1. TiSSe in P-3m1, trigonal: PBE+D3(BJ) unit-cell volume (6 atoms) 114.8 Å³